DFT results

orthorhombic In2 O9 Rh1 V1 Zn2 (C2221) by HSE06 -> magnetic moment per formula unit 0.00 μB
SnAs2 (Pnnm) by r2SCAN -> magnetic moment per formula unit 0.00 μB
Hf6MnAs2 (P-62m) by HSE06 (remark: doubtful; other calculations of this phase find no net moment) -> magnetic moment per formula unit 3.19 μB
orthorhombic Co3 Ir1 (Cmc21) by PBE (remark: another spin order may be lower) -> magnetic moment per formula unit 5.30 μB
orthorhombic As1 Cr1 Te1 (Pca21) by r2SCAN -> magnetic moment per formula unit 3.0 μB
Ni8Rh3Pd2H5 (C2/m) by r2SCAN -> magnetic moment per formula unit 7.79 μB
NaHg4SbSe3 (P-43m) by r2SCAN+rVV10 -> magnetic moment per formula unit 0.00 μB
trigonal Co2 Ir1 O6 (P-31m) by r2SCAN+rVV10 -> magnetic moment per formula unit 0.00 μB
LiMnRuBr6 (P2/m) by r2SCAN+U+rVV10 -> magnetic moment per formula unit 4.00 μB
Sr(NH2)2 (P21/c) by r2SCAN+rVV10 -> magnetic moment per formula unit 0.00 μB
Mn4Zn3GaGe4 (Amm2) by r2SCAN (remark: another spin order may be lower) -> magnetic moment per formula unit 9.94 μB
monoclinic Fe1 O6 P2 Tl2 (C2/m) by r2SCAN+U -> magnetic moment per formula unit 0.00 μB
Bi2Ge3Se6 (R3m) by optB86b-vdW -> magnetic moment per formula unit 0.00 μB
tetragonal Li1 Po5 Zn4 (I-4) by r2SCAN+rVV10 -> magnetic moment per formula unit 0.00 μB
tetragonal Fe1 Rh4 Sc3 (P4/mmm) by r2SCAN -> magnetic moment per formula unit 0.00 μB
EuIn4 (C2/m) by HSE06 -> magnetic moment per formula unit 7.09 μB